First-principles data

r²SCAN predicts that MnCoAl₂ [I4/mmm, #139] (remark: the magnetic order is undecided) has a total magnetic moment of 0.00 μB/formula unit.

r2SCAN+rVV10 gives MgSc₂O₄ [Fd3̄m, #227] a magnetic moment of 0.00 μB per formula unit.

LDA predicts that TlPb [P6₃/mmc, #194] has a magnetic moment of 0.00 μB/formula unit.

GGA-PBEsol predicts that Ti₃Co₂Ag [P4/mmm, #123] has a magnetic moment of 1.85 μB/formula unit.

r²SCAN gives YScO₄H₂ [R3̄m, #166] a total magnetic moment per formula unit of 0.00 μB.

r²SCAN predicts that TiV₂NbO₈ [Pm, #6] (remark: another spin order may be lower) has a net magnetic moment of 2.93 μB/formula unit.

r²SCAN gives Mn₆FeRu [Cmmm, #65] a total spin moment of 9.61 μB per formula unit.

PBEsol+SOC predicts that Ce₂Co₂PbGeH₂ [P4mm, #99] has a total spin moment of 0.29 μB per formula unit.

LDA predicts that Fe₁₃CoIr₂ [P4/mmm, #123] (remark: another spin order may be lower) has a total spin moment per formula unit of 34.78 μB.

r²SCAN predicts that Pt₅IrO₈ [P4̄m2, #115] (remark: the magnetic order is undecided) has a total magnetic moment of 0.99 μB per formula unit.

rev-vdW-DF2 gives Ba₂RhCu [P6₃/mmc, #194] a total magnetic moment of 0.00 μB per formula unit.

B3LYP gives double perovskite Ba₂YbTaO₆ a total magnetic moment of 1.0 μB per formula unit.